Simulation summary

* Mn$_3$CoNi$_2$As$_3$ (Imm2): DFT-r2SCAN magnetic moment per formula unit 11.04 μB
* Ba$_3$Fe$_2$O$_6$ (P2$_1$/c): DFT-HSE06 magnetic moment per formula unit 0.00 μB
* La$_3$Rh$_4$Ge$_4$ (I4/mmm): DFT-r2SCAN magnetic moment per formula unit 1.0 μB
* VFe$_3$ (Pm-3m): DFT (LDA) (remark: another spin order may be lower) magnetic moment per formula unit 2.30 μB